DFT results

trigonal Bi2Mg2Ca [P-3m1, No. 164]
functional: r2SCAN
unit cell volume: 150.1 Å³
number of formula units Z: 1
volume per atom: 30.02 Å³

tetragonal Ni4PaAs2 [P4_2/mnm, No. 136]
functional: r2SCAN
unit cell volume: 196.4 Å³
number of atoms in the cell: 14

cubic Cr4InMnS8 [F-43m, No. 216]
functional: r2SCAN
conventional cell volume (56 atoms): 1064 Å³

tetragonal AuCuTi2 [P4mm, No. 99]
functional: r2SCAN
cell volume (4 atoms): 61.84 Å³
volume per atom: 15.46 Å³